AMSET without the carriers' screening of phonons (r2SCAN's bands fitted to HSE06's, with spin-orbit coupling) predicts that marcasite-type RuSb2 (Pnnm) has a μe (AMSET, 900 K) of 27 cm²/Vs, an AMSET power factor at 900 K and optimal electron doping of 30.9 μW/(cm K²), an AMSET thermopower at n = 10¹⁹ cm⁻³ and T = 900 K of -177 μV K⁻¹, a zT_max (n-type, 900 K, assumed κ_lat) of 1.36, a μe (AMSET, 900 K, second-best axis) of 30 cm²/Vs and an electron POP scattering rate at 900 K (undoped crystal) of 88.6 per ps.
AMSET without the carriers' screening of phonons (r2SCAN's bands fitted to HSE06's, with spin-orbit coupling) gives alpha-SnO (temperature: 900, bands: hse06, carriers: electrons, doping: 19) a μe (AMSET, 900 K) of 21 cm²/Vs, a μe (AMSET, 900 K, second-best axis) of 24 cm²/Vs, a POP share of the total electron scattering rate at 900 K (pure crystal) of 96 %, an electron POP scattering rate at 900 K (undoped crystal) of 248.4 per ps, an AMSET-calculated mobility at 900 K for an electron concentration of 10¹⁹ cm⁻³ of 20 cm²/Vs and an AMSET n-type conductivity at 900 K for n = 10¹⁹ cm⁻³ of 33 S/cm.